Calculated properties

1. hexagonal VMoGaC (P6₃mc): r2SCAN meta-GGA total magnetic moment per atom 0.00 μ_B/atom
2. triclinic Ba₁₆Co₁₅MnO₄₈ (P-1): r2SCAN+U (remark: the magnetic order is undecided) total magnetic moment per atom 0.00 μ_B/atom
3. monoclinic CdSbS₂Br (C2/m): r2SCAN+rVV10 total magnetic moment per atom 0.00 μ_B/atom
4. tetragonal Co₃Al₂Si (P4/mmm): DFT (PBEsol) total magnetic moment per atom 0.19 μ_B/atom
5. monoclinic MnTiO(PO₄) (C2/c): r2SCAN+U total magnetic moment per atom 0.00 μ_B/atom
6. orthorhombic Sr₃Co₂O₅Br₂ (Ccce): r2SCAN+U+rVV10 total magnetic moment per atom 0.00 μ_B/atom
7. orthorhombic CsHgNpS₃ (Cmcm): r2SCAN+rVV10 total magnetic moment per atom 0.67 μ_B/atom
8. MgTi5Pd6 (Immm): r2SCAN meta-GGA total magnetic moment per atom 0.00 μ_B/atom